Calculations on SrPt2GaAl (I-4m2, no. 119) with HSE06 yield a computed VBM–CBM gap of 0.00 eV. With r2SCAN + SOC, we obtain for electrons in Ca2(CN2)F2 (P-3m1) a thermoelectric power (TEP) at 900 K with doping of 1e+18 per cubic centimetre of -598 μV/K, a thermoelectric power (TEP) at 900 K with doping of 1e+19 per cubic centimetre of -400 μV/K, a thermoelectric power (TEP) at 900 K with doping of 1e+20 per cubic centimetre of -211 μV/K and a thermoelectric power (TEP) at 900 K with doping of 1e+21 per cubic centimetre of -57 μV/K.